## BaWCu2 in No. 166
r²SCAN results
cell volume V (hexagonal axes, 12 atoms): 280.9 Å³

## SrCu2P in I-4m2
PET-OMat-S (machine-learned potential) results
unit cell volume: 160.3 Å³
number of formula units Z: 2

## Ag2Ti4O9 in No. 12
r²SCAN results
unit cell volume: 744.6 Å³
number of formula units Z: 4

## LaCuAl3 in No. 11
r²SCAN results
cell volume (50 atoms): 983.5 Å³
volume per atom: 19.67 Å³

## BaCuScS3 in No. 63
HSEsol results
unit cell volume (24 atoms): 495.6 Å³

## Sr2HfPbO6 in No. 123
MACE-MPA-0 (machine-learned potential) results
volume of the conventional unit cell: 149.2 Å³
number of atoms in the cell: 10

## BaCo2Si2 in No. 139
r²SCAN results
cell volume V (10 atoms): 186.8 Å³

## K3CuCrO4 in No. 63
PBE+U results
unit cell volume (36 atoms): 649.8 Å³

## Ti5NbFe6 in No. 71
r²SCAN results
volume of the unit cell (24 atoms): 329.3 Å³

## ThI3F in No. 12
r²SCAN+rVV10 results
unit cell volume: 712.6 Å³
number of formula units Z: 4

## TiNbGe2Si2 in No. 22
PW91 results
unit cell volume: 370.6 Å³
number of atoms in the cell: 24

## boron monoselenide in No. 164
r²SCAN+D4 results
unit-cell volume (4 atoms): 66.07 Å³
volume per atom: 16.52 Å³

## Zn2SeS in P3m1
Stillinger-Weber (force field) results
conventional cell volume: 170.6 Å³
number of formula units Z: 2
volume per atom: 21.32 Å³

## lithium tetrafluoroaluminate in No. 215
PET-MAD-S 1.6 (machine-learned potential) results
cell volume (Z = 1): 69.88 Å³
volume per atom: 11.65 Å³

## YSc2Se3Cl3 in No. 2
r²SCAN+rVV10 results
unit cell volume: 465.3 Å³
number of formula units Z: 2

## WMo2Ru3 in P-6m2
GGA-PBEsol results
cell volume V (Z = 1): 86.29 Å³